DFT results

| formula | symmetry | case | theory | remark | result |
|---|---|---|---|---|---|
| CaYNi | Cmcm | - | r²SCAN | - | real part of the dielectric function at 633 nm -5.0; imaginary relative permittivity (2nk) at 633 nm 15 |
| SrS2 | I4/mcm | O on S's site, in the growth that favours it most | r2SCAN with HSE06 band edges | further charges may be stable | defect formation energy at the valence band maximum (q = 0) 2.00 eV |
| SmBO3 | P-1 | - | r2SCAN shifted to the HSE06 gap | - | real part of the refractive index at 589 nm with the electric field 62° off the a axis 1.77; refractive index at 589 nm for light polarized at 32° to b 1.85; real part of the refractive index at 589 nm with the electric field 30° off the a axis 1.87 |
| Zr₃Cu₂ | P4/mmm | - | r²SCAN | - | ρλ along the worst axis 31.0 ×10⁻¹⁶ Ω m²; charge-current spin polarization Pj -15 % |
| P-6m2 MoP(0001) on P4/ncc Sr3SiO5(110) | - | - | r2SCAN+rVV10 with HSE06 band edges | this method failed a lab check: a barrier's change between two metals on one substrate | n-SBH 3.62 eV; p-SBH 1.99 eV |
| Cu₂Nb₈O₂₁ | C2/m | electrons as charge carriers | HSE06 + spin-orbit coupling | - | maximum PF/τ at 300 K 11 ×10¹⁰ W/(m K² s); maximum PF/τ at 600 K 13 ×10¹⁰ W/(m K² s); maximum PF/τ at 900 K 14 ×10¹⁰ W/(m K² s) |
| Bi₂TiO₅ | Pnma | - | r²SCAN | - | modulus of rigidity 38 GPa; Young's modulus E 92 GPa |
| KScTi₂O₆ | R3̄ | - | PBE0, of the electrons alone, at long wavelengths | - | optical anisotropy Δn 0.468; n 1.817 |
| Pd2Cu3 | C2/m | - | r²SCAN | - | real part of the dielectric function at 633 nm -9.3; imaginary relative permittivity (2nk) at 633 nm 17 |
| Y₂Si₃ | Imm2 | - | HSE06 | - | lowest zone-center optical phonon frequency (negative if imaginary) 104.8 cm⁻¹ |
| CuZn₂AlS₄ | I4̄2m | nickel-for-zinc substitution (NiZn), defect formation energy minimized over growth conditions | r2SCAN with HSE06 band edges | - | defect formation energy at the valence band maximum (q = +2) 0.33 eV; defect formation energy at the valence band maximum (q = +1) -0.24 eV; defect formation energy at the valence band maximum (q = 0) 0.28 eV; defect formation energy at the valence band maximum (q = -1) 2.20 eV; defect formation energy at the valence band maximum (q = -2) 5.53 eV |
| Mg₁₄MnBi | P6̄m2 | - | r²SCAN | - | magnitude of the Mn spin magnetic moment with spin-orbit coupling 4.23 Bohr magnetons |